| compound | space group | case | theory | result |
|---|---|---|---|---|
| Ga11Zn | P6/mmm, no. 191 | - | DFT (r2SCAN) | electrons per atom (filled shells, Zn 3d) 10; band centre from the Fermi level (filled shells, Zn 3d) -7.53 eV; electrons per atom (filled shells, Ga 4s) 1.2; band centre from the Fermi level (filled shells, Ga 4s) -5.26 eV; electrons per atom (filled shells, Ga 4p) 1.8; band centre from the Fermi level (filled shells, Ga 4p) -4.37 eV |
| Sn2ZnO3 | Pmn21 | - | DFT (r2SCAN) | hole mass (harmonic mean over directions) 0.578 m_e; median energy of the optical transitions 4.143 eV |
| Hg3Sb2Br2 | P-1, no. 2 | - | r2SCAN + spin-orbit coupling | r2SCAN gap with the coupling 0.22 eV |
| Al2GeSe | I-42d, no. 122 | (001) biaxial strain, ε = -0.8% | MS1 | volume 23.7 Å³/atom |
| C12H8Cl2N4Ni | Fdd2, no. 43 | - | r2SCAN+rVV10 | hole mass (along c) 6.8 m_e |
| Mg2SeTe | P3m1 | at 3 GPa | revPBE0 | calculated smallest direct gap 3.521 eV |
| Ti3Zr12Pb16AgO48 | P1, no. 1 | - | hybrid DFT (HSE06) | calculated band gap 1.24 eV |
| LaSeO3Cl | P21/m | - | HISS | calculated band gap 7.15 eV |